First-principles data

NaHBrCl (Cm, monoclinic)
functional: r²SCAN+rVV10
heat of formation: -1.18 eV atom⁻¹

TiMo3N4 (Pm-3m, cubic)
functional: r2SCAN meta-GGA
heat of formation: -0.58 eV atom⁻¹